Computed values

the TiS3(001)/InP(110) heterojunction was studied in r2SCAN+rVV10 with HSE06 band edges, where its Ev(TiS3) - Ev(InP) equals -0.26 eV and its Ec(TiS3) - Ec(InP) equals -0.55 eV.
Within GGA-PBEsol, ScHfRhZn (P4mm) (remark: without LO-TO splitting) is found to have a highest phonon wavenumber at q = 0 (without LO–TO splitting) of 237 cm-1.
SnSi7 (Pm) was studied in GGA-PBEsol, where its volume per atom equals 21.5 Å³/atom.
Within r²SCAN, Ti6WIn intermetallic (R-3m, No. 166) is found to have a 3d orbital population per Ti atom (occupied states) of 2.9, a band center ε_3d − EF of occupied Ti states of -1.23 eV, a 5d orbital population per W atom (occupied states) of 5.2, a band center ε_5d − EF of occupied W states of -1.54 eV, a 5s orbital population per In atom (occupied states) of 1.2 and a band center ε_5s − EF of occupied In states of -6.25 eV.
NaKTeBrCl5 (P1, No. 1) was studied in r²SCAN (remark: doubtful), where its orientationally averaged effective hole mass (harmonic average) equals 3.375 mₑ.
Within r2SCAN + SOC, valence-band holes in yttrium aluminum oxide YAlO3 (R-3c, No. 167) is found to have a largest ratio of power factor to scattering time at 300 K of 20 ×10¹⁰ W/(m K² s), a largest ratio of power factor to scattering time at 600 K of 48 ×10¹⁰ W/(m K² s) and a largest ratio of power factor to scattering time at 900 K of 65 ×10¹⁰ W/(m K² s).
Within r²SCAN, Au4Al intermetallic (Cmmm, No. 65) is found to have an elastic tensor component C44 of 38.7 GPa, an elastic tensor component C55 of 1.1 GPa and an elastic tensor component C66 of 45.6 GPa.
Within PET-OMat-S (machine-learned potential), Cu8Al intermetallic (C2/m, No. 12) is found to have a G_VRH of 49.41 GPa, a Hill-averaged Young's modulus of 132.3 GPa, a Poisson's ratio (Hill) of 0.339, a vL (polycrystal) of 4.979 km/s, a transverse elastic wave velocity in the polycrystal of 2.456 km/s and a ΘD (elastic) of 358.0 K.
The Zn_{Si}-C_{i} associate in diamond cubic Si (Fd-3m, No. 227) was studied in HSE (remark: Zn_Si–C_i can rearrange into a lower defect), where its complex binding energy (energy released on pairing) for (Zn_{Si}–C_{i})⁻¹ from Zn_{Si}⁻¹ + C_{i}⁰ equals 1.37 eV and its complex binding energy (energy released on pairing) for (Zn_{Si}–C_{i})⁻² from Zn_{Si}⁻² + C_{i}⁰ equals 0.90 eV.
Within r2SCAN+U shifted to the HSE06 gap, Sr2Fe2F10·H2O (Cmce, No. 64) is found to have a direct absorption onset at α = 1 μm⁻¹ of 5.32 eV, a theoretical optical absorption onset relative to Eg of 0.22 eV, a direct absorption onset at α = 10 μm⁻¹ of 5.67 eV, a direct optical absorption coefficient α at λ = 589 nm of 0.00 per μm and an ideal solar conversion efficiency of a 0.5 micron thick PV cell without phonon-assisted absorption of 0.0 %.
Substitutional Co on the Dy site in rhombohedral KDyS2 (No. 166) (growth conditions giving the lowest defect formation energy) was studied in r2SCAN+rVV10 with HSE06 band edges (remark: further charges may be stable), where its formation energy in the +4 charge state with the Fermi level at the valence band maximum equals 1.96 eV, its formation energy in the +3 charge state with the Fermi level at the valence band maximum equals 1.06 eV, its formation energy in the +2 charge state with the Fermi level at the valence band maximum equals 1.11 eV, its formation energy in the +1 charge state with the Fermi level at the valence band maximum equals 1.11 eV, its formation energy in the 0 charge state with the Fermi level at the valence band maximum equals 1.79 eV and its formation energy in the -1 charge state with the Fermi level at the valence band maximum equals 2.88 eV.
Within r²SCAN, TiRu3O8 (Immm) is found to have a formation energy of -1.68 eV atom⁻¹.